formula, space group, case, functional, "n(589 nm, HSE06)", HSE06 birefringence at 589 nm
Mg₃Sb₂As₂O₆F₆, No. 42, wavelength: 589, HSE06 hybrid DFT, 1.79, 0.010